Crystal  Space group  Case  Theory  Remark  Result
BaSrZnWO<sub>6</sub>  F-43m  -  DFT (r2SCAN)  -  elastic constant (C11) 211 GPa; elastic constant (C12) 116 GPa; elastic constant (C44) 85.6 GPa
NiAlP  F-43m  (110) surface, 15.4 Å film  hybrid DFT (HSE06)  doubtful: it includes the strain energy of another functional's geometry  surface energy 1.17 J/m²
tvalchrelidzeite (Hg<sub>3</sub>SbAsS<sub>3</sub>)  -  -  r2SCAN+rVV10  -  hole mass (along b) 0.32 m_e; hole mass (at 19° from c) 1.0 m_e; hole mass (at 19° from the normal to the bc plane) 4.8 m_e
Ba3SrFe2Se9  P3m1  at 1.5 GPa  PBEsol+DMFT  not the ground state  largest lasting moment of a d shell in the paramagnet 2.755 μB; largest instantaneous moment of a d shell 2.950 μB